Crystal & Space group & Method & Result \\
\hline
strontium nickel silicide Sr$_3$Ni$_2$Si$_3$ & Cmcm & r²SCAN & unit cell volume 705.9 Å³; number of formula units Z 4; volume per atom 22.06 Å³ \\
YZn$_3$Ga intermetallic & I4mm & r²SCAN & unit cell volume (10 atoms) 177.7 Å³ \\
BiSbSe$_3$ & Cc & GGA-PBEsol & volume of the unit cell (Z = 4) 538.5 Å³ \\
Ti$_4$PtGa intermetallic & I422 & GGA-PBEsol & volume of the conventional unit cell 194.9 Å³; number of formula units Z 2; volume per atom 16.25 Å³ \\
TaNbV2N4 & Pmm2 & optPBE-vdW & conventional cell volume 79.67 Å³; number of formula units Z 1 \\
AsSeBr & P3m1 & rev-vdW-DF2 & unit-cell volume 77.42 Å³; number of atoms in the cell 3 \\
calcium titanium tungsten oxide CaTi$_2$WO$_8$ & C2/m & r²SCAN & conventional cell volume (24 atoms) 289.0 Å³; volume per atom 12.04 Å³ \\
Co$_3$AsP & Fd-3m & r²SCAN+rVV10 & unit cell volume (Z = 16) 1076 Å³ \\
K2Tl4Cu3Cl10 & Pmm2 & r²SCAN+rVV10 & unit-cell volume (19 atoms) 468.7 Å³ \\
silver cadmium indium sulfide AgCd$_2$InS$_4$ & Cm & r²SCAN & unit cell volume 401.3 Å³; number of atoms in the cell 16 \\
TaAl intermetallic & C2/m & GGA-PBE & unit cell volume (Z = 4) 135.9 Å³ \\
barium aluminum zirconium sulfide BaAl$_2$ZrS$_6$ & I-42m & SevenNet-l3i5 (machine-learned potential) & unit cell volume 407.3 Å³; number of formula units Z 2 \\
Mg2CdO3 & P-3m1 & DFT-LDA & unit cell volume 61.03 Å³; number of atoms in the cell 6 \\
full-Heusler SnPd$_2$Y & - & r²SCAN & volume of the unit cell 307.8 Å³; number of formula units Z 4 \\
CaSrSiSe$_2$S$_2$ & Pnma & r²SCAN & volume of the conventional unit cell (28 atoms) 796.6 Å³ \\
CoPt2Al5 & I4/mmm & EAM (force field) & conventional cell volume 239.9 Å³; number of atoms in the cell 16 \\